First-principles data

| formula | space group | theory | one-third of the trace of the electron mobility tensor at 300 K [cm² V⁻¹ s⁻¹] | in-plane (basal) electron mobility at 300 K [cm² V⁻¹ s⁻¹] | electron mobility parallel to c at 300 K [cm² V⁻¹ s⁻¹] |
|---|---|---|---|---|---|
| YRbS₂ | R3̄m | PBEsol on HSE06 bands with spin–orbit coupling | 34.98 | 38.31 | 28.33 |